Crystal; Symmetry; Case; Functional; Remark; Result
BaRhPdBi₂; P2₁/m, No. 11; -; r2SCAN+rVV10; -; "spectral extent of optical hyperbolicity 0.00 eV; average interband dielectric loss factor ε″ over the 800–2500 nm band 31"
Na₃AmF₆; P2₁/c, No. 14; -; r2SCAN; -; net magnetization 0.6 μB/atom
CaMg₂Sn₂; P3̄m1, No. 164; -; G0W0 from r2SCAN; -; "inelastic lifetime τ of 2 eV electrons in the G0W0 approximation 9.0 fs; inelastic mean free path (IMFP) of 2 eV electrons from G₀W₀ 5.8 nm; inelastic mean free path (IMFP) of 5 eV electrons from G₀W₀ 1.0 nm; inelastic lifetime τ of 2 eV holes in the G0W0 approximation 1.9 fs; hole IMFP at 2 eV (G0W0) 1.2 nm"
NiCu₂Sn₄; C2/m, No. 12; under uniaxial strain of -1% in the [001] direction; PBEsol; without LO-TO splitting; highest-frequency Γ mode without LO–TO splitting 236 cm⁻¹
Fe₂Al₉; P2₁/c, No. 14; -; r2SCAN; -; "Fe a-axis RMS displacement at 298 K 0.066 Å; root-mean-square displacement of iron atoms along b at 298 K 0.062 Å; 298 K rms displacement ⟨u_c²⟩^(1/2) of iron atoms 0.062 Å; Al a-axis RMS displacement at 298 K 0.098 Å; root-mean-square displacement of aluminum atoms along b at 298 K 0.096 Å; 298 K rms displacement ⟨u_c²⟩^(1/2) of aluminum atoms 0.092 Å"
Hf4Fe3Co; P4/mmm; -; PBEsol+DMFT; -; "largest long-lived d-shell local moment in the paramagnetic state 0.353 Bohr magnetons; largest instantaneous d-electron local moment 1.656 Bohr magnetons; quasiparticle mass enhancement factor m*/m_b 1.485"
Ba₄FeRuO₈; Cmmm, No. 65; temp. 600 K; r2SCAN+U; -; "50% thermal conductivity accumulation frequency at 100 nm grain size 61 cm⁻¹; 90% thermal conductivity accumulation frequency at 100 nm grain size 248 cm⁻¹"
LaY₂TaO₇; Cmcm, No. 63; -; r2SCAN; -; "La phonon band center 135 cm⁻¹; Y phonon band center 185 cm⁻¹; Ta phonon band center 174 cm⁻¹; O phonon band center 411 cm⁻¹"
LiZnIn₃Bi₄; P3m1, No. 156; -; G0W0 from HSE06 with spin-orbit coupling; -; energy margin of the topological classification (G0W0) 0.08 eV
Tl₂MgCdBr₆; R3̄, No. 148; -; r2SCAN+rVV10; -; splitting of the top two valence bands 0.00 eV
Pb5Ge2Sn3; Imm2; -; r2SCAN; -; atomic volume 36 Å^3/atom
Ag₆TeF₁₂; R3̄, No. 148; -; r2SCAN; -; "elastic stiffness constant C11 68.1 GPa; elastic stiffness constant C12 50.8 GPa; elastic stiffness constant C13 50.2 GPa; elastic stiffness constant C33 90.5 GPa; elastic stiffness constant C44 10.4 GPa; elastic stiffness constant C14 0.1 GPa"
NbIr(100)/Ba₂SnO₄(001) interface; -; -; r2SCAN+rVV10; this method failed a lab check: work of separation; interface separation energy 1.31 J m-2
chalcopyrite MgSnAs₂; -; antisite tin on the arsenic sublattice; r2SCAN+rVV10 with HSE06 band edges; -; "zero-phonon energy for hole capture at a centre of charge -1 0.86 eV; Franck–Condon shift for hole capture at charge -1 0.17 eV; average phonon energy ⟨ħω⟩ for hole trapping at a defect of charge -1 25 meV; lower-bound estimate of the Huang–Rhys parameter S for hole trapping in charge state -1 6.8; ΔE_b (classical, nonradiative hole capture, q = -1) 0.70 eV; luminescence band maximum for radiative capture of a hole by the defect with charge -1 0.69 eV"
BaNdCo2O5; P4/mmm; -; HSE06; 4f moments left out; largest unsigned sphere-projected magnetic moment among cobalt sites 2.23 Bohr magnetons
indium β-alumina (InAl₁₁O₁₇); -; temp. 600 K; r2SCAN; -; "κ-weighted median phonon group velocity for transport along the most conductive direction 3.2 km/s; median phonon scattering time for heat-carrying modes in the direction of best heat conduction 1.4 ps"
VMnFe₂; F4̄3m, No. 216; -; r2SCAN; -; "μ_0M_s 1.27 T; Fermi-level spin polarization -59 %"
Na₁₀SrSn₁₂; I4̄3m, No. 217; temp. 300 K; r2SCAN; -; "heat-carrier mean free path (median) 27 nm; median group velocity of heat-carrying phonons 1.4 km/s; thermal-conductivity-weighted median phonon lifetime 19 ps"
Co₅Pd₂Ni₅; C2/m, No. 12; under biaxial strain of -3% in the (010) plane, other dimensions fixed; r2SCAN; -; "average nearest-neighbor distance 2.373 Å; shortest Ni nearest-neighbour distance 2.335 Å; longest Ni bond length in the first coordination shell 2.594 Å"
Pd4GaAs; Pnma; -; r2SCAN; -; enthalpy of formation -0.5 eV atom⁻¹
Sr2P2O7; Pnma; electrons; r2SCAN + SOC; -; "thermopower at 900 K for a doping level of 1e+18 cm⁻³ -553 μV K⁻¹; thermopower at 900 K for a doping level of 1e+19 cm⁻³ -356 μV K⁻¹; thermopower at 900 K for a doping level of 1e+20 cm⁻³ -171 μV K⁻¹"
CdTc₂O₈ (cadmium pertechnetate); P3̄m1, No. 164; -; HSE06; -; calculated energy band gap 4.7 eV
CuSiF6·4H2O; P21/c; -; r2SCAN+rVV10; -; calculated E_g (direct) 1.79 eV
Sr₃IrGa; Pmmn, No. 59; -; r2SCAN; -; "CIE L* 71; CIE 1976 a* coordinate 4; b* value 1; CIE 1976 a,b chroma 5"
Al(111)/AgAlTe₂(110) interface; -; -; r2SCAN+rVV10; -; "d_min (film–substrate) 2.62 Å; interfacial dipole shift -0.49 eV"
ScTaCoRu; P4mm, No. 99; -; r2SCAN; -; "real part of the dielectric function at 633 nm 12; ε_2 at 633 nm 20"
Na₂EuSiO₄; I4̄2m, No. 121; -; HSE06; -; calculated E_g (direct) 2.95 eV
C₁₁H₁₁N₃O₄; P1̄, No. 2; -; r2SCAN+rVV10; -; enthalpy of formation -0.3 eV atom⁻¹
YAg₂Pb₂; I4/mmm, No. 139; -; r2SCAN; -; atomic volume 25 Å^3/atom
a-Si₀.₆₈B₀.₃₂O₁.₈₄; -; -; r2SCAN+rVV10; a learned potential made the glass; "high-frequency dielectric constant 2.15; total static dielectric constant 3.66"
Sc₄NiAu₃; P4/mmm, No. 123; -; r2SCAN; -; "Sc-3d N(E_F) per eV per Sc atom 0.71; Ni-3d N(E_F) per eV per Ni atom 0.52; Au-5d N(E_F) per eV per Au atom 0.095"
Y₃Zn₈; Immm, No. 71; -; r2SCAN; -; N(E_F) 0.55 per eV per atom